NiNbRb2S4 (space group Fddd, No. 70) / r2SCAN+rVV10 / formation energy: -1.22 eV/atom
Cs2IrF5 (space group P4/mmm) / HSE06 (remark: doubtful: it includes the strain energy of another functional's geometry) / formation energy: -2.26 eV/atom
Na2Cu2PaSe4 (space group C2/m) / r²SCAN / formation energy: -1.11 eV/atom
FeLa4Sb2S10 (space group Pbcm, No. 57) / r²SCAN / formation energy: -1.64 eV/atom
GdCd4O10B3 (space group Cm, No. 8) / r2SCAN+rVV10 / formation energy: -2.27 eV/atom
Al8BeZn3O16 (space group P-4m2, No. 115) / r²SCAN / formation energy: -2.96 eV/atom
Al3PtHf2 (space group Cmmm, No. 65) / r²SCAN / formation energy: -0.67 eV/atom
Sc4AsTe3 (space group Cmmm) / r2SCAN+rVV10 / formation energy: -1.41 eV/atom
Al5RuMo3B3 (space group Cmcm, No. 63) / r²SCAN / formation energy: -0.55 eV/atom
SnMgF4 (space group P-1, No. 2) / r²SCAN / formation energy: -3.09 eV/atom
Li4CaPbP2H2 (space group Amm2), 1 + 1 superlattice / LDA (remark: doubtful: it includes the strain energy of another functional's geometry) / formation energy: -0.57 eV/atom
GaPdCoTi (space group F-43m, No. 216) / r²SCAN / formation energy: -0.56 eV/atom
strontium metaniobate (space group P63/mcm, No. 193) / r²SCAN / formation energy: -3.09 eV/atom
CaPd3Sn (space group Cmcm) / r²SCAN / formation energy: -0.61 eV/atom
Pd3Zn3Al (space group R-3m) / r²SCAN / formation energy: -0.54 eV/atom
SnTiSiGeO7 (space group P1) / r²SCAN / formation energy: -2.39 eV/atom
ruthenium trioxide (space group P6322, No. 182) / r2SCAN+rVV10 / formation energy: -0.89 eV/atom
ZrNF (space group P21/c) / HSE06 / formation energy: -2.71 eV/atom
PuU2O6 (space group Immm, No. 71) / r2SCAN+U / formation energy: -3.69 eV/atom
Zn3Sr2O5 (space group Immm, No. 71) / r²SCAN / formation energy: -2.10 eV/atom
Ba2BN2Cl (space group R-3m, No. 166) / LDA / formation energy: -1.84 eV/atom
CuYGe2 (space group P21/m, No. 11) / r²SCAN / formation energy: -0.54 eV/atom
CoSrF6 (space group R-3m, No. 166) / r2SCAN+U / formation energy: -2.76 eV/atom
SrAl3Si (space group I4mm) / PBEsol / formation energy: -0.25 eV/atom